r2SCAN+rVV10 run on La6SiP2Te3 (C2/m) finished: plasma frequency = 3.21 eV, root-mean-square Fermi velocity = 5.64 ×10⁵ m/s, product of resistivity and mean free path = 28.0 ×10⁻¹⁶ Ω m², ωp,min = 2.71 eV, largest principal value of ωp = 3.51 eV, ρλ product along the best axis = 23.9 ×10⁻¹⁶ Ω m²
r²SCAN run on Y2ScAl (P4/mmm) finished: plasma frequency = 2.28 eV, root-mean-square Fermi velocity = 2.57 ×10⁵ m/s, product of resistivity and mean free path = 26.9 ×10⁻¹⁶ Ω m², ωp,min = 1.64 eV, largest principal value of ωp = 2.54 eV, ρλ product along the best axis = 22.5 ×10⁻¹⁶ Ω m²